When Zr3Al [Pm-3n] is calculated with r2SCAN meta-GGA, the ΔE_f is -0.26 eV/atom.